When ordered SrGa$_{1.25}$Al$_{0.75}$O$_{4}$ (space group No. 1) is calculated with r2SCAN meta-GGA, the magnetic moment per atom is 0.00 μB per atom.

When Li3ZnAlS4 (space group P1) is calculated with r²SCANh, the magnetic moment per atom is 0.00 μB per atom.